At the r²SCAN level, SrPuNbO6 (#163) shows a calculated energy gap of 1.4 eV.
According to r²SCAN, MgZrAuIn (#47) has an absorption cross section per unit volume of a small sphere in water from 400 to 700 nm of 16 μm²/μm³ and an absorption cross section per unit volume of a small sphere in water from 700 to 1350 nm of 7.8 μm²/μm³.
According to r2SCAN+U, MnCrO3 (#2) has an rms atomic displacement of manganese per Cartesian direction at 0 K of 0.037 Å, an rms atomic displacement of chromium per Cartesian direction at 0 K of 0.036 Å and an rms atomic displacement of oxygen per Cartesian direction at 0 K of 0.051 Å.
According to r2SCAN with HSE06 band edges, an O_P center in Be2Si2As3P (#5) has a number of unpaired electrons (q = +1) of 0.00, a number of unpaired electrons (q = 0) of 1 and a number of unpaired electrons (q = -1) of 0.00.
At the r2SCAN+U+rVV10 level, Cs2CuMnCl6 (#129) (evaluated at temperature T = 300 K) shows a phonon frequency below which 50% of the heat is carried for a grain size of 100 nm of 44 cm^-1 and a phonon frequency below which 90% of the heat is carried for a grain size of 100 nm of 111 cm^-1.
At the r²SCAN level, Sc4IrAg3 (#166) shows an elastic stiffness constant C11 of 155 GPa, an elastic stiffness constant C12 of 83.2 GPa, an elastic stiffness constant C13 of 74.5 GPa, an elastic stiffness constant C33 of 167 GPa, an elastic stiffness constant C44 of 32.5 GPa and an elastic stiffness constant C14 of -4.6 GPa.
At the r2SCAN+rVV10 level, Th4OsRhTe2 (#10) shows a lightness (L*) of 70, a color coordinate a* of 3, a CIE b* of -5 and a CIE 1976 a,b chroma of 6.
At the r2SCAN+rVV10 level, Y2CoRu3 (#166) shows a γ (most stable face and termination) of 1.69 J m-2.